According to PW91, rhombohedral In2PAs (space group R3m, rhombohedral) has a unit cell volume (hexagonal axes) of 341.3 Å³ and a number of formula units Z of 3. According to DFT (LDA), trigonal SrAl2Si2O8 (space group P-3, trigonal) has a unit-cell volume (13 atoms) of 173.4 Å³. According to DFT-r2SCAN, rhombohedral ordered Mg0.5Hg0.5O (space group R-3m, rhombohedral) has a cell volume (hexagonal axes) of 160.0 Å³ and a number of atoms in the cell of 12. According to DFT-r2SCAN, monoclinic Ni4Rh3Ir (space group C2/m, monoclinic) has a cell volume (16 atoms) of 200.0 Å³ and a volume per atom of 12.50 Å³. At the BEEF-vdW level, monoclinic InGaTe2S (space group Cm, monoclinic) shows a volume of the conventional unit cell (Z = 4) of 631.4 Å³ and a volume per atom of 31.57 Å³. At the DFT-r2SCAN level, orthorhombic Zr2NiC (space group Cmcm, orthorhombic) shows a unit cell volume (Z = 4) of 239.0 Å³. At the optB86b-vdW level, CrVO4-type InPO4 shows a unit-cell volume of 293.5 Å³, a number of formula units Z of 4 and a volume per atom of 12.23 Å³. According to r2SCAN+rVV10, tetragonal VAg2As2 (space group P-4m2, tetragonal) has a volume of the unit cell (5 atoms) of 101.7 Å³ and a volume per atom of 20.34 Å³.